Simulation summary

Measurements on CrF3 (R-3c) find a bulk modulus of 29.2 GPa. Measurements on CrF3 (rhombohedral, R-3c) find a density of 3.8 g/cm³. With r²SCAN+U, we obtain for CrF₃ [No. 227] a shear modulus G of 43.0 GPa, an E of 105 GPa, a Poisson's ratio σ of 0.22, a density ρ of 2.75 g/cc, a modulus of hydrostatic compression of 62.7 GPa and a universal elastic anisotropy (AU) of 0.17. With r²SCAN+rVV10, we obtain for Ag₂InSiTe₄ [No. 42] a shear modulus G of 12.2 GPa, an E of 33.2 GPa, a Poisson's ratio σ of 0.36, a density ρ of 5.73 g/cc, a modulus of hydrostatic compression of 37.3 GPa and a universal elastic anisotropy (AU) of 1.8. Calculations on Ta₂SbAs [No. 187] with r²SCAN+rVV10 yield a shear modulus G of 99 GPa and an E of 248 GPa. With DFT-r2SCAN, we obtain for ZrTi₂Rh₂In₃ [No. 38] a shear modulus G of 58.8 GPa, an E of 153 GPa, a Poisson's ratio σ of 0.30, a density ρ of 8.29 g/cc, a modulus of hydrostatic compression of 129 GPa and a universal elastic anisotropy (AU) of 0.06. Calculations on Ti₂MnAl [No. 123] with DFT-r2SCAN yield a shear modulus G of 82.7 GPa, an E of 210 GPa, a Poisson's ratio σ of 0.27, a density ρ of 5.10 g/cc, a modulus of hydrostatic compression of 153 GPa and a universal elastic anisotropy (AU) of 0.30. With DFT-PBEsol, we obtain for YRuIrSn [No. 216] a shear modulus G of 84 GPa and an E of 216 GPa. Calculations on Tm₄S₃ [No. 166] with DFT-PBEsol yield a shear modulus G of 46 GPa and an E of 119 GPa. Calculations on FeSn₄ [No. 123] with DFT-r2SCAN yield a shear modulus G of 37 GPa and an E of 91 GPa.